Q: What does r²SCAN give for Tl₃PdRh₂Y₂Gd (Amm2, orthorhombic)?
A: The electrons per atom (filled shells, Tl 6p) is 2.1 and the band centre from the Fermi level (filled shells, Tl 6p) is -2.42 eV.

Task: estimate the r²SCAN result for VTiGeN (P3̄m1, trigonal).
Answer: width of hyperbolic range 0.00 eV and mean interband ε2 from 800 to 2500 nm 45

Q: What does r²SCAN+rVV10 give for the (001) surface of BaZrN2 (P4/nmm)?
A: The surface semilocal ionisation energy is 2.29 eV and the surface semilocal electron affinity is 0.86 eV.

Q: What does r²SCAN + spin-orbit coupling give for BiGaRh2S6 (P21/m) (remark: The undoped crystal's own electrons and holes change the coefficient by 10 μV/K or more up to 10¹⁸ per cm³ at 600 K and up to 10¹⁹ at 900 K, and the second set's often at heavier doping and lower temperature too. Those values hang on the gap, and on giving electrons and holes the same relaxation time. r2SCAN usually makes a gap too narrow. HSE06 gives these bands a gap of 1.55 eV)?
A: The undoped Seebeck coefficient with scattering by density of states (600 K) is 180 μV/K and the undoped Seebeck coefficient with scattering by density of states (900 K) is 114 μV/K.

Task: estimate the r²SCAN result for SnAg₃Sb (P2₁/m, monoclinic).
Answer: nearest neighbours (Ag–Sb) 2.86 Å and nearest neighbours (Ag–Sn) 2.89 Å

Q: What does HSE06 give for LaTe (P63/mmc)?
A: The sizes of the largest moments within atomic spheres (La) is 0.20 μB.

Q: What does r²SCAN with HSE06 band edges give for interstitial yttrium in WYN₃ (P2₁/m, monoclinic)?
A: The zero phonon line (hole capture at charge +2) is 1.75 eV, the relaxation energy (hole capture at charge +2) is 0.22 eV, the emission peak if radiative (hole capture at charge +2) is 1.53 eV and the emission width at 300 K (hole capture at charge +2) is 0.25 eV.

Q: What does r²SCAN give for SnInLa₁₄ (P4/mmm, tetragonal)?
A: The volume is 35 Å³/atom.

Q: What does r²SCAN+rVV10 shifted to the HSE06 gap give for AlInSe₃ (P6₁, hexagonal)?
A: The refractive index at 589 nm (across c) is 2.72 and the refractive index at 589 nm (along c) is 2.69.

Q: What does r²SCAN give for Sn₂PtRhMg₄ (P6̄m2, hexagonal)?
A: The interband ε2 (0.5 eV) is 28, the interband ε2 (0.75 eV) is 23, the interband ε2 (1 eV) is 15, the interband ε2 (1.25 eV) is 13, the interband ε2 (1.5 eV) is 15 and the interband ε2 (2 eV) is 18.

Q: What does r²SCAN give for Ca₂Sr (P3̄m1, trigonal)?
A: The formation energy is 0.0 eV/atom.

Task: estimate the HSE06 result for dibarium trisilicate (P2₁/c, monoclinic).
Answer: calculated band gap 6.3 eV

Task: estimate the WC result for the (100) face of Sn₂RhZnSr (P4/nmm, tetragonal) (slab thickness = 4.6 Å).
Answer: work function 3.4 eV

Task: estimate the GGA-PBEsol result for beta-AgI (P63mc).
Answer: bulk modulus 34 GPa
When it is measured, the bulk modulus is 24 GPa (β).

Q: What does r²SCAN+D3(BJ) give for Sn2SSe3 (P3m1)?
A: The density is 5.712 g/cm³, the mean distance to the nearest neighbour is 2.721 Å, the lattice constant a is 3.726 Å, the lattice constant c is 12.24 Å and the mean distance from the Sn site to its 6 nearest neighbours is 2.730 Å.

Q: What does r²SCAN+U+rVV10 give for Co₂CaKCl₈ (P1̄, triclinic)?
A: The volume is 26 Å³/atom.